{"compound": "BaBiCuTe3", "space_group": "P21/m", "method": "r2SCAN+rVV10", "elastic constant (C46) [GPa]": 0.7}
{"compound": "tetragonal VBe8Sn7As16", "space_group": "No. 82", "method": "DFT (r2SCAN)", "density [g/cm³]": 5.09, "energy above competing phases [meV/atom]": 50, "cohesive energy [eV/atom]": 3.47}
{"compound": "monoclinic tin selenohypodiphosphate (Sn2P2Se6)", "space_group": "No. 14", "method": "derived from AMSET without the carriers' screening of phonons (r2SCAN's bands fitted to HSE06's, with spin-orbit coupling), and from the phonons' Boltzmann equation (r2SCAN+rVV10)", "peak figure of merit with holes at 600 K for the lattice scaled from 300 K": 0.59}
{"compound": "rhombohedral Y2Sc2AlN5", "space_group": "No. 160", "system": "-1% uniaxial deformation along [1-100]", "method": "EV93", "computed smallest direct gap [eV]": 1.150}
{"compound": "tetragonal ordered Mg0.25Zn0.75Ag", "space_group": "No. 123", "method": "DFT (r2SCAN)", "interband ε2 (0.5 eV)": 30, "interband ε2 (0.75 eV)": 7.4, "interband ε2 (1 eV)": 3.0, "interband ε2 (1.25 eV)": 1.6, "interband ε2 (1.5 eV)": 0.97, "interband ε2 (2 eV)": 3.8}
{"compound": "kaolinite Al2Si2O5(OH)4", "method": "r2SCAN + SOC", "r2SCAN gap with the coupling [eV]": 5.86}
{"compound": "monoclinic Cs2PuBr5Cl", "space_group": "No. 8", "method": "DFT (PBEsol)", "longitudinal speed of sound in a polycrystal [km/s]": 1.919, "transverse speed of sound in a polycrystal [km/s]": 1.003, "elastic Debye temperature [K]": 101.7}
{"compound": "SrSn5Te7", "space_group": "Cmcm", "method": "r2SCAN+rVV10", "states at Fermi level with spin-orbit coupling [per eV per atom]": 0.47}
{"compound": "orthorhombic BaAu2SiSe4", "space_group": "No. 23", "method": "HSE06 with spin-orbit coupling where it matters, averaged at 300 K, over all directions", "mean hole mass in HSE06 [mₑ]": 0.42}
{"compound": "rhombohedral Ba3InRhO6", "space_group": "No. 167", "system": "T = 300 K", "method": "DFT (r2SCAN)", "cubic forces at classical thermal displacements percent of harmonic": 16, "four phonon percent of heat carrying phonons scattering": 4, "tunnelling percent of conductivity": 6}
{"compound": "wurtzite-stannite Cu2MnSiS4", "system": "T = 300 K", "method": "DFT (r2SCAN)", "median free path (heat carriers) [nm]": 120, "median speed (heat carriers) [km/s]": 2.5, "median lifetime (heat carriers) [ps]": 36}
{"compound": "YCoIrGe2", "space_group": "I-4m2", "method": "DFT (r2SCAN)", "magnetic moment [μB/atom]": 0.00}